First-principles data

ScZrRuAg (P4mm, #99) by PET-OMat-S (machine-learned potential) → volume of the unit cell 75.14 Å³, number of formula units Z 1
CsPbScTe3 (P21/m) by r2SCAN+rVV10 → volume of the unit cell 451.9 Å³, number of atoms in the cell 12
VHfS3Se (P3m1, #156) by rVV10 → conventional cell volume (Z = 1) 127.6 Å³
Y6Ni2Pb (Immm, #71) by r2SCAN → cell volume V 941.4 Å³, number of formula units Z 4
CaS3 (Aea2, #41) by LDA → conventional cell volume 328.7 Å³, number of formula units Z 4
Ra2I3Br (C2/m, #12) by r2SCAN+rVV10 → cell volume V 1138 Å³, number of atoms in the cell 24
Si2N2O (Cmc21, #36) by PBE+D3 → volume of the unit cell 239.3 Å³, number of formula units Z 4
RbK2Te3 (Cmcm, #63) by r2SCAN+rVV10 → conventional cell volume (24 atoms) 1014 Å³
pyrite-type MgTe2 (Pa-3) by r2SCAN+rVV10 → volume of the conventional unit cell (12 atoms) 349.6 Å³
Hf3Se4 (C2/m, #12) by PBEsol → conventional cell volume (Z = 2) 296.5 Å³, volume per atom 21.18 Å³
Tl2Np2O7 (C2/m, #12) by r2SCAN → unit cell volume 389.8 Å³, number of formula units Z 2
wurtzite CdTe (P63mc, #186) by PBE+D4 → unit cell volume 138.5 Å³, number of formula units Z 2
LaAgO2 (P2/c, #13) by PBEsol → volume of the conventional unit cell (8 atoms) 142.1 Å³, volume per atom 17.76 Å³
SrMg2PtPb (Fmm2, #42) by N12 → unit cell volume (Z = 4) 497.8 Å³
YNbN2I2 (P2/c, #13) by r2SCAN+D4 → cell volume V 300.7 Å³, number of formula units Z 2
ZnBe2O3 (I-4m2, #119) by HSE06 → unit-cell volume (Z = 2) 99.48 Å³
BaMgAuAg (R3m, #160) by PET-MAD-S 1.6 (machine-learned potential) → unit cell volume (hexagonal axes, Z = 3) 330.8 Å³
HfPdTe4 (P2/m, #10) by r2SCAN+rVV10 → cell volume (6 atoms) 170.6 Å³
FeCoPdAu (Pmmm, #47) by PBEsol → unit-cell volume 54.65 Å³, number of formula units Z 1
Sm (P63/mmc, #194) by CHGNet 0.3.0 (machine-learned potential) → cell volume (2 atoms) 68.40 Å³
Ag12HgS6 (R-3, #148) by r2SCAN+rVV10 → cell volume V (hexagonal axes, Z = 3) 1148 Å³
AgCuAl2S4 (I-42m) by PBEsol → cell volume V 308.8 Å³, number of formula units Z 2, volume per atom 19.30 Å³
TiIrP (Pnma, #62) by PBE → conventional cell volume (Z = 4) 168.6 Å³
HfFe5P3 (P21/m, #11) by r2SCAN → unit cell volume (Z = 2) 214.6 Å³
Mg4Zn3Ga (P4/mmm, #123) by HSE06 → cell volume V (Z = 1) 147.3 Å³, volume per atom 18.42 Å³
Cu5O4(O2) (P-1, #2) by r2SCAN+U+rVV10 → cell volume V (Z = 1) 107.2 Å³
InAl2NP2 (I-4m2, #119) by MACE-MPA-0+D3(BJ) (machine-learned potential) → unit cell volume (Z = 2) 210.8 Å³
Li2PdBr6 (R-3, #148) by LDA → cell volume (hexagonal axes, 27 atoms) 610.5 Å³
LaCN2I (P21/m) by r2SCAN → volume of the conventional unit cell (10 atoms) 187.7 Å³, volume per atom 18.77 Å³
CsLiO (P21/m) by r2SCAN+rVV10 → unit-cell volume (6 atoms) 114.5 Å³
EuPdTl2 (Cmcm) by r2SCAN → volume of the unit cell 398.7 Å³, number of atoms in the cell 16
TiPt2CoSi4 (Pm, #6) by MACE-MPA-0 (machine-learned potential) → unit cell volume (Z = 1) 115.8 Å³